{"compound": "La8CoAg2", "space_group": "C2/m, #12", "method": "r2SCAN", "elastic stiffness constant C46 [GPa]": -2.7}
{"compound": "Cr3Si-type Mo3Sn", "system": "-0.8% biaxial strain in the (110) plane", "method": "HSE06", "volume [Å3/atom]": 16.1}